{"formula": "Cd₂Ge₂PBi₂As", "sg": "C2", "xc": "PET-OMat-S (machine-learned potential)", "cell volume (16 atoms) [Å³]": 480.5}
{"formula": "CuV3O8", "sg": "C2/m", "xc": "DFT (PBEsol)", "unit-cell volume (Z = 2) [Å³]": 301.0, "volume per atom [Å³]": 12.54}
{"formula": "NiFe₃O₅F", "sg": "P2", "xc": "r2SCAN+U", "volume of the unit cell (Z = 4) [Å³]": 410.8}
{"formula": "LaNi₂Sb₂ (lanthanum nickel antimonide)", "sg": "I4/mmm", "xc": "r2SCAN meta-GGA", "unit cell volume [Å³]": 206.1, "number of formula units Z": 2, "volume per atom [Å³]": 20.61}
{"formula": "InAlO₃ (indium aluminum oxide)", "sg": "R3c", "xc": "r2SCAN meta-GGA", "unit cell volume (hexagonal axes) [Å³]": 305.1, "number of formula units Z": 6}
{"formula": "platinum", "xc": "EAM (force field)", "unit cell volume [Å³]": 60.24, "number of atoms in the cell": 4}
{"formula": "Ca₄Au₂Ge (calcium gold germanide)", "sg": "R-3m", "xc": "DFT (PBEsol)", "unit cell volume (hexagonal axes) [Å³]": 541.8, "number of atoms in the cell": 21}
{"formula": "TiNbC (titanium niobium carbide)", "sg": "Cmmm", "xc": "r2SCAN meta-GGA", "volume of the unit cell (12 atoms) [Å³]": 163.9}
{"formula": "Ti₆BiSb (titanium bismuth antimonide)", "sg": "Pm-3", "xc": "DFT (PBE)", "unit cell volume (Z = 1) [Å³]": 146.0}
{"formula": "AlB2-type niobium diboride", "xc": "PET-OMAD-S (machine-learned potential)", "unit-cell volume [Å³]": 27.33, "number of formula units Z": 1, "volume per atom [Å³]": 9.111}
{"formula": "Ti₃S₄Te₂", "sg": "P-3m1", "xc": "r2SCAN+rVV10", "conventional cell volume [Å³]": 197.7, "number of atoms in the cell": 9, "volume per atom [Å³]": 21.97}
{"formula": "AlB2N2P", "sg": "P3m1", "xc": "DFT (PBEsol)", "unit-cell volume [Å³]": 57.04, "number of atoms in the cell": 6, "volume per atom [Å³]": 9.506}
{"formula": "FeNi₂Pd intermetallic", "sg": "P4/mmm", "xc": "r2SCAN meta-GGA", "volume of the conventional unit cell (Z = 1) [Å³]": 48.36}
{"formula": "V₅Fe₅Si₆ (vanadium iron silicide)", "sg": "Amm2", "xc": "r2SCAN meta-GGA", "unit-cell volume [Å³]": 387.2, "number of atoms in the cell": 32}
{"formula": "barium-I", "xc": "DFT (PBEsol)", "conventional cell volume [Å³]": 117.1, "number of atoms in the cell": 2}
{"formula": "marcasite-type ruthenium diantimonide", "xc": "vdW-DF3-opt2", "cell volume [Å³]": 129.2, "number of atoms in the cell": 6}
{"formula": "L21 ZrNi₂Al", "xc": "DFT (PBEsol)", "volume of the conventional unit cell (16 atoms) [Å³]": 222.1}
{"formula": "PbSnS₂ (lead tin sulfide)", "sg": "C2/m", "xc": "PET-OMAD-S (machine-learned potential)", "volume of the unit cell [Å³]": 394.3, "number of atoms in the cell": 16, "volume per atom [Å³]": 24.64}
{"formula": "Hg₃MgS₂Se₂", "sg": "Cmm2", "xc": "DFT (PBEsol)", "volume of the conventional unit cell [Å³]": 422.8, "number of formula units Z": 2}
{"formula": "aluminium oxychloride", "sg": "Pmmn", "xc": "PBE+D3", "unit cell volume (6 atoms) [Å³]": 90.39}
{"formula": "RhPt4Al5", "sg": "P4/mmm", "xc": "r2SCAN meta-GGA", "cell volume (10 atoms) [Å³]": 141.8}
{"formula": "RbK₂Bi intermetallic", "sg": "P-6m2", "xc": "DFT (PBEsol)", "conventional cell volume (8 atoms) [Å³]": 368.2, "volume per atom [Å³]": 46.02}
{"formula": "Ag5Al3", "sg": "P4/mmm", "xc": "PET-OMat-S (machine-learned potential)", "remark": "doubtful: it relaxed to a cell whose proportions differ from the given one's by over 8%", "conventional cell volume [Å³]": 135.4, "number of atoms in the cell": 8, "volume per atom [Å³]": 16.93}
{"formula": "AlB₂N₃", "sg": "C2/m", "xc": "DFT-LDA", "volume of the unit cell (Z = 4) [Å³]": 240.5}